First-principles data

Calculations on GeC in Cmmm with DFT-r2SCAN yield a volume of the conventional unit cell of 129.6 Å³ and a number of atoms in the cell of 8. Calculations on Co2SSb2O in Pm with DFT-PBE yield a unit cell volume (Z = 1) of 95.95 Å³. Calculations on Zr6TiMn in P-6m2 with DFT-r2SCAN yield a conventional cell volume of 173.8 Å³, a number of atoms in the cell of 8 and a volume per atom of 21.72 Å³. Calculations on Ga2CaO4 in Pna21 with DFT-HSE06 yield a volume of the conventional unit cell of 737.5 Å³, a number of atoms in the cell of 56 and a volume per atom of 13.17 Å³. With TM, we obtain for L12-ordered Pt3Co a unit cell volume (4 atoms) of 56.84 Å³. With DFT-r2SCAN, we obtain for Sc2GeAs in R-3m a unit-cell volume (hexagonal axes, 12 atoms) of 248.6 Å³. Calculations on PtRuTiSi2 in I-4m2 with DFT-PBE yield a volume of the unit cell of 153.8 Å³ and a number of atoms in the cell of 10. Calculations on GaIn3P4 in P-4m2 with r²SCAN+rVV10 yield a volume of the unit cell of 192.4 Å³ and a number of atoms in the cell of 8. With HSE06+D3, we obtain for BiTeSeCl4 in P-1 a volume of the conventional unit cell of 460.2 Å³ and a number of formula units Z of 2. Calculations on AlTaO4 in Cmc21 with PET-OMat-S (machine-learned potential) yield a volume of the conventional unit cell (Z = 4) of 293.7 Å³. With DFT (LDA), we obtain for Sn2CGe in P3m1 a unit-cell volume of 83.05 Å³ and a number of formula units Z of 1. With rVV10, we obtain for C8H4As2 in P21/c a unit cell volume of 412.8 Å³, a number of formula units Z of 2 and a volume per atom of 14.74 Å³. With DFT-PBEsol, we obtain for Au2AgSb in P-6m2 a volume of the unit cell of 84.90 Å³ and a number of atoms in the cell of 4. With DFT-PBEsol, we obtain for NbSi4C5 in I-4m2 a unit-cell volume of 221.6 Å³ and a number of formula units Z of 2. Calculations on TiPtGe in P-6m2 with PET-OMat-S (machine-learned potential) yield a cell volume of 46.80 Å³ and a number of formula units Z of 1. With DFT-r2SCAN, we obtain for OsNiNb in P63/mmc a unit cell volume of 83.52 Å³ and a number of formula units Z of 2.